Calculations on ZnLi₄P₂ in R3m (temperature: 300, carriers: holes, doping: 19) with r²SCAN's bands with HSE06's correction to the gap (without spin-orbit coupling) yield a calculated band gap of the band structure used of 1.95 eV.